Computed values

DFT (r2SCAN) predicts that Al2IrBa (R-3m) has an unsigned quadrupole coupling constant (QCC) of Al of 16.7 MHz and a highest Al NQR frequency of 5.01 MHz. r2SCAN+U gives CoCdBi2O6 (P1) a magnetization M of 0.00 μ_B/atom. DFT (r2SCAN) gives MgAl2Si2 (P-3m1) a real dielectric function ε1(633 nm) of 31 and an Im(ε) at 633 nm of 7.8. DFT (r2SCAN) gives amorphous Zr80Ti20 alloy (at.%) (remark: a learned potential made the glass) an isochoric specific heat capacity from harmonic phonons at 500 K of 0.298 kJ/(kg K) and an isochoric specific heat capacity from harmonic phonons at 600 K of 0.299 kJ/(kg K). r2SCAN+rVV10 predicts that PaRb2Sb2S6 (C2/m) has a nearest-neighbour bond length d(Pa–S) of 2.73 Å, a nearest-neighbour bond length d(Sb–S) of 2.74 Å and a nearest-neighbour bond length d(Rb–S) of 3.32 Å. Measurements on SeO2 (P42/mbc) at ambient pressure find a refractive index of 1.76 (at 589 nm). HSE06+BSE predicts that alpha-selenious anhydride (at 1.5 GPa) has a binding energy of the first direct exciton of 0.810 eV, an energy of the lowest optically active exciton of 4.484 eV, a photon energy at which the absorption coefficient reaches 10 μm⁻¹ of 4.313 eV, a reflectance at 589 nm of 14.38 % and an optical constant n at 589 nm of 2.221. DFT (r2SCAN) gives Be3Cd4Si3O12S (P-43n) a Cd RMS displacement per axis at 0 K of 0.040 Å, a Be RMS displacement per axis at 0 K of 0.058 Å, a Si RMS displacement per axis at 0 K of 0.041 Å, an O RMS displacement per axis at 0 K of 0.056 Å and a S RMS displacement per axis at 0 K of 0.050 Å. r2SCAN+rVV10 gives a (10-10)-oriented surface of 1T-nickel ditelluride (P-3m1) (outermost layer Te, subsurface Ni) an isotropic surface stress f (tensile positive) of 0.7 N/m. DFT (r2SCAN) predicts that Rh6CaSiAs3 (P-6m2) has a Fermi-level DOS projected onto Ca 3d orbitals (per eV per Ca atom) of 0.16, a Fermi-level DOS projected onto Rh 4d orbitals (per eV per Rh atom) of 0.56, a Fermi-level DOS projected onto Si 3p orbitals (per eV per Si atom) of 0.13, a Fermi-level DOS projected onto As 4s orbitals (per eV per As atom) of 0.034 and a Fermi-level DOS projected onto As 4p orbitals (per eV per As atom) of 0.26. r2SCAN+U gives MnZnO2 (I-42d) (at 300 K) a frequency at 50% cumulative lattice thermal conductivity for 100 nm grains of 88 cm^-1 and a frequency at 90% cumulative lattice thermal conductivity for 100 nm grains of 184 cm^-1. r2SCAN shifted to the HSE06 gap gives Li2UGeSe4 (P2/m) a refractive index at 589 nm for light polarized almost perpendicular to the bc plane of 2.78, a 589 nm refractive index for polarization 4° off the c-axis of 3.28 and a refractive index along the b axis at 589 nm of 3.75. MACE-MPA-0 (machine-learned potential) gives TiSc2Mg (P4/mmm) (remark: doubtful: it relaxed to a cell whose proportions differ from the given one's by over 8%) an elastic constant C44 of 51.78 GPa, a Poisson's ratio νH in the Hill approximation of 0.254, a polycrystalline longitudinal sound velocity of 5.762 km s⁻¹, a polycrystalline transverse sound velocity of 3.309 km s⁻¹ and an elastic-constant Debye temperature TD of 390.3 K. r2SCAN+D3(BJ) predicts that Hf2H4Se3S (Cm) (remark: doubtful: the cell and its end members may not have kept one structure) has a formation energy referenced to the C2/m phases of HfH2Se2 and HfH2S2 of 0.405 meV/atom. PBEsol+D3(BJ) gives ordered Mg0.25Cd0.25Zn0.5Te (Cm) a computed VBM–CBM gap of 1.10 eV. hybrid DFT (HSE06) gives ordered In0.75Al0.25As0.5Sb0.5 (Cmm2) (-1% uniaxial strain along [010]) a distance from As to its farthest first-shell neighbor of 2.682 Å and an avg. transverse strain εT of 0.262 %. PET-OMat-S (machine-learned potential) predicts that Al3CoRh2 (P4/mmm) has a ΔEf of -0.92 eV per atom.